First-principles data

Task: estimate the PET-MAD-S 1.6 (machine-learned potential) result for Ag$_{6}$BiSbTe$_{4}$Se$_{4}$ (P1).
Answer: cell volume V (Z = 1) 490.2 Å³ and volume per atom 30.64 Å³

Task: estimate the r2SCAN+D4 result for Si$_{2}$H$_{5}$Cl$_{3}$ (P2$_{1}$).
Answer: unit cell volume (20 atoms) 371.8 Å³

Q: What does r2SCAN give for In2SiO4 (Fd-3m)?
A: The volume of the conventional unit cell is 709.5 Å³ and the number of atoms in the cell is 56.

Task: estimate the PBEsol result for Mg3HgSe2Te2 (R3m).
Answer: unit-cell volume (hexagonal axes, 24 atoms) 718.9 Å³

Q: What does r2SCAN+rVV10 give for Y2AcIn3Te6 (C2/m)?
A: The volume of the conventional unit cell (Z = 2) is 844.1 Å³.

Task: estimate the rVV10 result for beta-K$_{2}$SO$_{4}$.
Answer: cell volume (28 atoms) 429.0 Å³

Q: What does PET-OMAD-S (machine-learned potential) give for BaPdTe (I4$_{1}$md)?
A: The unit cell volume is 344.1 Å³, the number of formula units Z is 4 and the volume per atom is 28.67 Å³.

Q: What does r2SCAN give for Na$_{2}$SrTa$_{2}$O$_{7}$ (I4/mmm)?
A: The cell volume V is 319.4 Å³ and the number of atoms in the cell is 24.

Task: estimate the HSEsol result for Zn$_{16}$Ge$_{15}$BiSb$_{31}$Te (P1).
Answer: conventional cell volume 1807 Å³ and number of formula units Z 1

Task: estimate the PET-OMat-S (machine-learned potential) result for InCu$_{2}$AuSn$_{2}$ (I4mm).
Answer: cell volume V 240.6 Å³ and number of formula units Z 2

Q: What does r2SCAN give for Zr$_{2}$SnGeO$_{8}$ (Cmmm)?
A: The unit cell volume is 283.8 Å³, the number of atoms in the cell is 24 and the volume per atom is 11.83 Å³.

Q: What does revPBE give for KYbSiS$_{4}$ (P2$_{1}$)?
A: The unit cell volume (Z = 2) is 379.8 Å³.

Task: estimate the r2SCAN result for Sr$_{3}$Ni$_{3}$Ga$_{4}$ (R3m).
Answer: conventional cell volume (hexagonal axes, Z = 3) 639.0 Å³

Task: estimate the r2SCAN+rVV10 result for TbBiSe$_{3}$ (Pnma).
Answer: unit cell volume 524.8 Å³ and number of formula units Z 4

Q: What does r2SCAN+rVV10 give for InSnS$_{2}$Cl (Pnma)?
A: The volume of the unit cell is 503.0 Å³, the number of atoms in the cell is 20 and the volume per atom is 25.15 Å³.

Task: estimate the PBEsol result for TiTaNbC$_{3}$ (I4mm).
Answer: unit cell volume 127.9 Å³, number of atoms in the cell 12 and volume per atom 10.66 Å³